First-principles data

With r2SCAN+rVV10, we obtain for the sodium manganese telluride NaMn₂Te₄ (R3̄m) a local magnetic moment on Mn of 3.95 μB. Calculations on MnCo (Pmma) with r2SCAN (remark: doubtful) yield a Γ-point frequency of the computational cell's topmost phonon branch of 277.3 cm-1. Calculations on the thallium manganese chromium fluoride Tl₃Mn₂CrF₉ (C2/m) with r2SCAN+U yield a Mn-site μ_spin magnitude (incl. SOC) of 4.22 μB and a Cr-site μ_spin magnitude (incl. SOC) of 3.14 μB. Calculations on LaCuO2 (P63/mmc) (+1% biaxial strain in the (0001) plane) with r2SCAN yield an out-of-plane strain normal to (0001) of -0.742 %. Calculations on Ta3Mn3N (I41md) with r2SCAN yield a cell volume per atom of 13.7 Å^3/atom. Calculations on the barium yttrium oxide Ba₂Y₂O₅ (Ima2) with r2SCAN yield a formation energy per atom of -3.35 eV/atom. Calculations on ordered BaS₀.₂₅Se₀.₇₅ (Cmmm) ((100) in-plane biaxial strain of -2.4%) with PBEsol yield a strain-induced change in total energy of 10.13 meV atom⁻¹ and a mean biaxial stress (tension positive) of -2.042 GPa. Calculations on MgCuSn (F-43m) with r2SCAN yield a minimum copper–tin bond distance d_min of 2.68 angstrom and a minimum magnesium–copper bond distance d_min of 2.68 angstrom. Calculations on GaAlAs2 (Cm) with r2SCAN yield a cell volume per atom of 22.8 Å^3/atom. With r2SCAN, we obtain for the manganese titanium telluride MnTi₂Te₄ (C2/m) an average QTAIM atomic volume of Mn of 13.6 Å³, an average QTAIM atomic volume of Ti of 11.7 Å³ and an average QTAIM atomic volume of Te of 35.4 Å³. With r2SCAN, we obtain for intermetallic Ta₄W₄CuRu (Cmmm) an electronic density of states near the Fermi level (within about 0.4 eV) of 0.574 states/eV per atom, a Γ-point frequency of the computational cell's topmost phonon branch of 211.7 cm-1 and a mixing enthalpy with respect to I4/mmm Ta₂W₂Ru and I4/mmm Ta₂W₂Cu of 16.71 meV atom⁻¹. Calculations on the thallium zinc bromide Tl₃ZnBr₅ (I4/mcm) with r2SCAN+rVV10 yield a formation energy per atom of -0.99 eV/atom. Calculations on the barium molybdenum iron phosphide BaMoFeP₂ (I4̄m2) with r2SCAN yield a Ba 5d partial density of states at the Fermi level per eV per Ba atom of 0.19, a Mo 4d partial density of states at the Fermi level per eV per Mo atom of 0.70, a Fe 3d partial density of states at the Fermi level per eV per Fe atom of 0.56 and a P 3p partial density of states at the Fermi level per eV per P atom of 0.13. With r2SCAN, we obtain for Na6ZnS4 (P63mc) an energy above the hull (EAH) of 0.0 meV atom⁻¹, a cohesion energy of 3.04 eV/atom and a crystal density of 2.34 g/cm³. Calculations on a neutral H interstitial in RbMnVBr6 (P312) (27-atom cell) with PBEsol yield an electronic density of states near the Fermi level (within about 0.4 eV) of 0.434 states/eV per atom, a spin polarization P close to the Fermi level of 100 %, a M_tot per cell of 22 μB and a largest atomic spin magnetic moment of 4.418 μB. With PBEsol, we obtain for the barium lanthanum oxide Ba₂La₂O₅ (P4/mmm) (remark: doubtful: the cell is unstable against strain in DFT) a stiffness matrix element C11 of 109.0 GPa, a stiffness matrix element C12 of 117.3 GPa, a stiffness matrix element C13 of 62.33 GPa, a stiffness matrix element C33 of 79.46 GPa and a stiffness matrix element C44 of 16.94 GPa. With r2SCAN, we obtain for the barium magnesium germanide BaMg₂Ge₂ (I4/mmm) a dω_max/dP of 5.8 cm-1/GPa, a Grüneisen parameter of the highest-frequency mode of 1.01, a smallest Gruneisen parameter of phonon modes at 50 cm-1 and above of 1.01 and a modulus of volume elasticity of 48 GPa. Calculations on intermetallic CrPd₉Cu₂ (P4/mmm) with PBEsol (remark: not the ground state) yield an electronic density of states near the Fermi level (within about 0.4 eV) of 1.128 states/eV per atom, a spin polarization P close to the Fermi level of 20.68 % and a largest atomic spin magnetic moment of 2.702 μB. With r2SCAN, we obtain for P_S (next to 1 Ag, 1 Ga and 2 Zn) in silver zinc gallium sulfide AgZnGaS₃ (Cm) (site fraction 1/18) a unit cell dimension a of 12.94 angstrom, a unit-cell parameter b of 3.791 angstrom, a c-axis length of 5.679 angstrom, a ⟨d⟩ from the doped site to its 4 NNs of 2.309 angstrom and a lattice volume change on a per-atom basis of 0.092 %. Calculations on K₄Mg₂OsTaO₆F₆ (I4/mmm) with r2SCAN+rVV10 yield a crystal density of 5.29 g/cm³ and a cohesion energy of 5.25 eV/atom. With r2SCAN, we obtain for the yttrium iridium oxide Y₂IrO₆ (P321) a cell volume per atom of 13.5 Å^3/atom. Calculations on the strontium yttrium silver selenide SrYAgSe₃ (Cmcm) with HSE06 yield a theoretical smallest direct band-gap energy E_g,dir of 2.41 eV and a theoretical energy gap including spin-orbit interaction of 2.09 eV. With HISS, we obtain for the beryllium mercury sulfide BeHg₃S₄ (I4̄2m) a theoretical band gap E_g of 1.86 eV. Calculations on Zr₃Br₂Cl₄ (P3m1) with r2SCAN+rVV10 yield an energy separation between the two highest valence bands of 0.37 eV. With TASK, we obtain for intermetallic MnFe₂Al (I4/mmm) a largest atomic spin magnetic moment of 3.799 μB. Calculations on Br_Se in pyrite-type FeSe₂ (optimal growth conditions for forming the defect) with r2SCAN with HSE06 band edges yield an E_form (E_F at midgap) of 1.51 eV. With r2SCAN+rVV10, we obtain for intermetallic PtNi (R3̄m) a cell volume per atom of 13.2 Å^3/atom. Calculations on MgNiMnF6 (P-31c) with r2SCAN+U yield a spin splitting between the valence band edges of 1.52 eV and an energy of the other spin channel's band edge above the conduction band minimum of 0.67 eV. With r2SCAN+rVV10, we obtain for C₁₆H₂₆Cl₂N₄O₄Pt (P1̄) a number of 2p electrons per nitrogen atom in filled states of 3.0, a nitrogen 2p band centre (filled states only, valence band top at zero) of -6.59 eV, a number of 1s electrons per hydrogen atom in filled states of 0.7, a hydrogen 1s band centre (filled states only, valence band top at zero) of -4.99 eV, a number of 5d electrons per platinum atom in filled states of 7.9 and a platinum 5d band centre (filled states only, valence band top at zero) of -4.48 eV. With r2SCAN+rVV10, we obtain for the barium sulfide Ba₂S₃ (Cm) an energy separation between the two highest valence bands of 0.26 eV. With r2SCAN, we obtain for Ti2V2W3 (R-3m) a titanium electric field gradient (V_zz) of 0.57 ×10²¹ V/m², a titanium electric field gradient (EFG) asymmetry parameter of 0.00, an absolute value of eQV_zz/h at the titanium nucleus of 3.43 MHz, a highest nuclear quadrupole resonance frequency of titanium of 0.735 MHz, a vanadium electric field gradient (V_zz) of 0.25 ×10²¹ V/m² and a vanadium electric field gradient (EFG) asymmetry parameter of 0.00. With GLLB-SC, we obtain for the barium strontium tantalum oxide Ba₃SrTa₂O₉ (P3̄m1) ((101̄0) in-plane biaxial strain of +1.2%) a theoretical direct gap E_g,dir of 6.300 eV.